Computed values

C18H19BrO2 (space group P21, no. 4) | r2SCAN+rVV10 | volume of the conventional unit cell (80 atoms): 716.0 Å³
GePtSiY2 (space group C2/m, no. 12) | r²SCAN | volume of the conventional unit cell (Z = 4): 407.0 Å³
ordered Al0.25Ga0.75P0.5As0.5 (space group Cm, no. 8) | GFN1-xTB (tight binding) | volume of the conventional unit cell (16 atoms): 363.1 Å³ | volume per atom: 22.70 Å³
InBN2 (space group P3m1) | r2SCAN+rVV10 | volume of the unit cell: 51.82 Å³ | number of atoms in the cell: 4